Computed values

| Crystal | Space group | Functional | Remark | Unit cell volume [Å³] | Number of atoms in the cell |
|---|---|---|---|---|---|
| HgCoC4N4Se4 | I-4 | PET-OMat-S+D3(BJ) (machine-learned potential) | doubtful: it relaxed to a cell whose proportions differ from the given one's by over 8% | 588.9 | 28 |